Computed values

FrCrP<sub>2</sub>S<sub>7</sub> (space group C2) by r²SCAN+rVV10 => magnetic moment per formula unit 0.00 μB